DFT results

ordered Si0.5Sn0.5 (Amm2) by r2SCAN -> conventional cell volume 435.1 Å³, number of atoms in the cell 16, volume per atom 27.19 Å³
InAlF4 (Cc) by r2SCAN -> volume of the conventional unit cell 327.1 Å³, number of formula units Z 4, volume per atom 13.63 Å³
RbCuC2 (P42/mmc) by AM05 -> volume of the conventional unit cell (Z = 2) 204.6 Å³
Zr2CSb (P63/mmc) by HSE06 -> unit cell volume 142.0 Å³, number of formula units Z 2, volume per atom 17.75 Å³
Cs2PdSi5Se4S8 (I4/mcm) by r2SCAN -> volume of the conventional unit cell (80 atoms) 2642 Å³, volume per atom 33.02 Å³
SrZrGe2O7 (C2) by r2SCAN -> volume of the conventional unit cell 306.7 Å³, number of atoms in the cell 22
Cu2AlBSe4 (I-4) by vdW-DF3-opt1 -> unit cell volume 304.6 Å³, number of atoms in the cell 16
TiNbN2 (Imma) by WC -> unit cell volume (Z = 8) 321.9 Å³
Ni3InH (Pm-3m) by r2SCAN -> cell volume V (Z = 1) 51.85 Å³
W4Se3Te5 (Cm) by rev-vdW-DF2 -> conventional cell volume (24 atoms) 570.8 Å³
GaAl3N4 (P3m1) by PBEsol -> cell volume 86.94 Å³, number of formula units Z 1
Au3Se2 (P4mm) by PBE -> cell volume V (5 atoms) 109.9 Å³, volume per atom 21.98 Å³
cubic perovskite rubidium calcium chloride by LDA -> volume of the conventional unit cell 142.4 Å³, number of formula units Z 1
ordered BeSe0.5S0.5 (I-42d) by HSE06+D3 -> volume of the conventional unit cell 240.3 Å³, number of atoms in the cell 16
RuMoS4Cl (P4/nmm) by vdW-DF2 -> cell volume V (Z = 2) 356.7 Å³
Fe2Co4NiPd3 (P1) by PET-OMat-S (machine-learned potential) -> volume of the unit cell (Z = 1) 125.3 Å³